GGA-PBE gives Na3Bi (Fm-3m) a conventional cell volume (16 atoms) of 456.4 Å³. PET-MAD-S 1.6 (machine-learned potential) gives BaPt2Zn3 (P6/mmm) a cell volume of 117.7 Å³ and a number of atoms in the cell of 6. HSE06+D3(BJ) gives TiAuCl6 (P-1) a conventional cell volume (8 atoms) of 184.7 Å³. r²SCAN predicts that MgAl2O4 (Pmma) has a unit cell volume (Z = 2) of 133.0 Å³.